We ran r2SCAN+rVV10 on Mo (110) on anatase-structured TiO2 (001) (remark: this method failed a lab check: a work of adhesion's change between two substrates) and found that its reversible work per unit area to separate the interface into two free surfaces is 2.18 J m-2, its Wad (capped at 2γ_metal) is 2.18 J m-2 and its Young's contact angle is 111 deg. When Ga vacancy in CuGa3As2Te2 in P-4m2 (site 1d at 0 0 0.5, in the growth that favours it most) is calculated with r2SCAN+rVV10 with HSE06 band edges (remark: further charges may be stable), the formation energy for EF in the middle of the band gap is 1.46 eV.